First-principles data

According to r2SCAN+rVV10, RuO$_2$(110)/ML PdSe$_2$ has an ideal work of separation (unrelaxed) of 0.637 J/m^2, an interface distance d of 1.92 Å, a work function Φ of the contact of 5.52 eV and a vacuum level with the sheet relative to that without it of -0.428 eV.
According to r2SCAN+rVV10, PtTe/ML HfS$_2$ has an ideal work of separation (unrelaxed) of 0.283 J/m^2, an interface distance d of 3.391 Å, a work function Φ of the contact of 4.792 eV and a vacuum level with the sheet relative to that without it of 0.370 eV.